First-principles data

When Ge₂Sb₂Te₅ (GST) (space group Cm) is calculated with SevenNet-0 (machine-learned potential), the cell volume is 587.6 Å³ and the number of formula units Z is 2.
When Li₃MnF₇ (space group R3m) is calculated with PBE+U, the cell volume (hexagonal axes) is 433.6 Å³ and the number of formula units Z is 3.
When Ni₂VGa (space group Fm3̄m) is calculated with BLYP, the cell volume (Z = 4) is 204.2 Å³.
When Y₂LuHf₃Ir₆ (space group Immm) is calculated with MACE-MPA-0 (machine-learned potential), the cell volume (Z = 2) is 451.3 Å³.
We ran MACE-MPA-0 (machine-learned potential) on PtAu2Ag4 (space group Cmmm) and found that its cell volume is 250.5 Å³, its number of atoms in the cell is 14 and its volume per atom is 17.89 Å³.
When SrAu3In3 (space group Pmmn) is calculated with r²SCAN, the cell volume is 328.4 Å³ and the number of atoms in the cell is 14.
We ran HSE06 on LaMgBiO (space group P4/nmm) and found that its cell volume is 188.5 Å³, its number of formula units Z is 2 and its volume per atom is 23.56 Å³.
We ran PET-OMat-S (machine-learned potential) on Sn₂Ge₂S₃Se (space group Cm) and found that its cell volume is 388.1 Å³, its number of formula units Z is 2 and its volume per atom is 24.26 Å³.